DFT results

GGA-PBEsol run on Al3Ti3Zr2 in F222 finished: unit cell volume (Z = 4) = 559.7 Å³, volume per atom = 17.49 Å³
GGA-PBEsol run on AgCa2GaTe4 in I-42m finished: unit cell volume = 575.9 Å³, number of formula units Z = 2